According to r2SCAN, Y3Au2Ge4 (C2/m) has a unit cell volume (Z = 2) of 383.9 Å³ and a volume per atom of 21.33 Å³.
At the r2SCAN level, LiHfOsSb (F-43m) shows a unit cell volume (Z = 4) of 263.7 Å³.